Simulation summary

r²SCAN+rVV10 run on P4/mbm Hf3Ge2(110)/P-3m1 ZrS2(0001) finished: d_min (film–substrate) = 2.29 Å, interfacial dipole = -0.89 eV
DFT-r2SCAN run on Ge3O4 in P42/mbc, at 300 K finished: 50% thermal conductivity accumulation frequency at 100 nm grain size = 66 cm^-1, 90% thermal conductivity accumulation frequency at 100 nm grain size = 276 cm^-1
r²SCAN+rVV10 run on Fm-3m Ag(100)/P21/m ZrSe3(001) (remark: this method failed a lab check: work of separation) finished: ideal work of separation = 1.01 J/m²
r²SCAN+rVV10 run on PaIn2NaSe4 in P2/m finished: electron band mass = 4.20 mₑ
DFT-r2SCAN run on PdUSb in P63/mmc finished: calculated electronic band gap Eg with SOC included = 0.00 eV; vs expt.: band gap 0 eV (CaIn2 type, a metal, no gap)
DFT-r2SCAN run on In3Y2Ba in P4/mmm finished: Vzz(Ba) = -8.76 ×10²¹ V/m², EFG asymmetry parameter η at the Ba site = 0.00, unsigned quadrupole coupling constant (QCC) of Ba = 50.0 MHz, highest ν_NQR(Ba) = 25.0 MHz, Vzz(Y) = 2.31 ×10²¹ V/m², EFG asymmetry parameter η at the Y site = 0.00
DFT-HSE06 run on BaYLaPdO5 in P4/mbm, random alloy finished: calculated electronic band gap Eg with SOC included = 4.04 eV, calculated direct band gap = 4.30 eV, calculated band gap bowing parameter = 0.19 eV
DFT-r2SCAN run on Cu5Si3 in P21/m finished: mean atomic volume = 13.0 Å³/atom
DFT-r2SCAN run on cubic ZrSrO3 in Pm-3m finished: energy above hull (E_hull) = 51 meV atom⁻¹, cohesive energy per atom = 6.74 eV/atom, ρ = 5.28 g cm⁻³; vs expt.: density 5.48 g/cm³ (cubic, theoretical density)
r²SCAN+rVV10 with HSE06 band edges run on orthorhombic Sb2Se3, substitutional magnesium on the antimony site, 4c site at fractional coordinates (0.03, 0.25, 0.17), growth optimized for forming this defect finished: formation energy with the Fermi level at midgap = 0.42 eV
PET-MAD-S 1.6 (machine-learned potential) run on MgCdO2 in R3m finished: elastic Debye temperature θD = 340.7 K
HSE06 + SOC run on Ge3Te2Se in P-3m1, hole carriers finished: Seebeck coefficient (1e+18 cm⁻³ doping, 300 K) = 226 μV/K, Seebeck coefficient (1e+20 cm⁻³ doping, 300 K) = 76 μV/K
Stillinger-Weber (force field) run on ordered Cd0.6Zn0.4S0.8Te0.2 in Imm2 finished: elastic Debye temperature θD = 303.0 K
DFT-r2SCAN run on ZrBa5N4F2 in Amm2, (010) face, top layer F, then 2 Ba (remark: The ionisation energy lies outside the usual range, so it may be wrong) finished: perpendicular relaxation of the outermost fluorine atoms away from the slab's central plane = -0.78 Å
DFT-r2SCAN run on Ru3CrTa4 in P4/mmm finished: 5d-projected electron count per Ta site in the occupied bands = 3.8, centre of gravity of the occupied Ta 5d states with respect to the Fermi energy = -3.44 eV, 3d-projected electron count per Cr site in the occupied bands = 5.3, centre of gravity of the occupied Cr 3d states with respect to the Fermi energy = -1.91 eV, 4d-projected electron count per Ru site in the occupied bands = 7.3, centre of gravity of the occupied Ru 4d states with respect to the Fermi energy = -3.75 eV
PET-MAD-S 1.6 (machine-learned potential) run on Rb2FrBr3 in P-3m1 finished: mean atomic volume = 45.1 Å³/atom
r²SCAN+rVV10 run on C14H9CuN6S in P-1 finished: enthalpy of formation = 0.07 eV/atom
DFT-r2SCAN run on Co7NbP24 in R-3 finished: ρ = 4.35 g cm⁻³, energy above the convex hull of competing phases = 115 meV atom⁻¹, cohesive energy per atom = 4.18 eV/atom, total DOS at the Fermi energy = 0.13 per eV per atom
DFT-r2SCAN run on PdSr4O6 in R-3c finished: average LO phonon energy = 48 meV
vdW-DF-cx run on Cu2NiCo2 in I4mm, (110) face, film thickness 6.9 Å (remark: doubtful: it includes the strain energy of another functional's geometry) finished: E_surf = 2.80 J/m²
r²SCAN+U run on NbNi2BO6 in Pnma finished: magnetization M = 0.00 μB/atom
DFT-r2SCAN run on SnZr2S2Se4 in P3m1 finished: calculated minimum direct energy gap = 1.194 eV
DFT-r2SCAN run on Au2AgKF8 in I-4 finished: NN Au–F separation = 1.93 Å, NN Ag–F separation = 2.41 Å, NN K–F separation = 2.65 Å
r²SCAN with HSE06 band edges run on Cr3Ta gate on a-ZrO2 (remark: a learned potential made the glass; doubtful) finished: φBp = 3.873 eV
r²SCAN with HSE06 band edges run on beta-Ca2SiO4, substitutional neodymium on the calcium site, 4e site, x = 0.02, y = 0.0, z = 0.3, in the growth limit that most favours the defect finished: energy of formation for net charge +1 with the electron chemical potential at the VBM = -3.94 eV, energy of formation for net charge 0 with the electron chemical potential at the VBM = 1.81 eV, energy of formation for net charge -1 with the electron chemical potential at the VBM = 8.01 eV
r²SCAN+rVV10 run on C10H10Br8N2Sn in P-1 finished: electron band mass = 2.20 mₑ
DFT-r2SCAN run on Gd3ONSe2 in C2/m, for T = 600 K finished: third- to second-order force ratio F3/F2 in percent at classical thermal displacements = 21, percent of heat-carrying phonon scattering due to four-phonon processes = 18, percentage contribution of tunneling to thermal conductivity = 11
r²SCAN+rVV10 run on LuBr2Cl in C2/m finished: average QTAIM atomic volume of Lu = 13.7 Å³, average QTAIM atomic volume of Br = 38.4 Å³, average QTAIM atomic volume of Cl = 33.3 Å³
DFT-r2SCAN run on VZrAs in P21/m finished: enthalpy of formation = -0.95 eV/atom
DFT-r2SCAN run on Ga2GeO5 in Pnnm finished: upper limit of the phonon spectrum = 948 cm^-1, phonon band center = 406 cm^-1, Debye characteristic temperature from the first moment of the phonon spectrum = 778 K, width of the widest forbidden frequency range between phonon bands = 69 cm^-1, zero-point energy (ZPE) = 75.5 meV atom⁻¹, constant-volume specific heat (Cv, 298 K) = 0.491 J/(g K)
DFT-r2SCAN run on IrRb3O4 in I4/mmm finished: energy above hull (E_hull) = 0.0 meV atom⁻¹, cohesive energy per atom = 3.95 eV/atom, ρ = 5.36 g cm⁻³, ΔHf (incl. SOC) = -1.366 eV/atom
r²SCAN+rVV10 run on CaSr2S3 in P-3m1, for T = 600 K finished: third- to second-order force ratio F3/F2 in percent at classical thermal displacements = 24, percent of heat-carrying phonon scattering due to four-phonon processes = 13, percentage contribution of tunneling to thermal conductivity = 4